Calculated properties

Fm-3m CaSe(100) on Fd-3m Si(100) by r2SCAN+rVV10 → shortest nearest-neighbour distance across the interface 2.48 Å, dipole potential step across the interface -1.70 eV
Hf3S2SeTe3 (space group R3, #146), (0001) biaxial strain, ε = -3% by rVV10 → theoretical energy gap 0.00 eV
Ba2Au2SbAs (space group P-6m2) by r2SCAN+rVV10 → optical absorption per unit volume of a small spherical particle in water between 400 and 700 nm 14 μm²/μm³, optical absorption per unit volume of a small spherical particle in water between 700 and 1350 nm 2.4 μm²/μm³
Pb2GdAl3O8 (space group Pn-3m) by r2SCAN and HSE06 → static dielectric constant 15.8